Calculated properties

Q: What does r2SCAN meta-GGA give for SnRhNiSc (F-43m)?
A: The calculated band gap E_g is 0.00 eV.

Task: estimate the r2SCAN+rVV10 shifted to the HSE06 gap result for B₂TeO₅ (C2/c).
Answer: photon energy at which the direct absorption coefficient reaches 1 μm⁻¹ 5.16 eV, calculated absorption onset relative to the band gap 0.16 eV, photon energy at which the direct absorption coefficient reaches 10 μm⁻¹ 5.25 eV, direct absorption coefficient at 589 nm 0.00 per μm and ideal solar cell efficiency for a 0.5 μm thick absorber with direct absorption only 0.0 %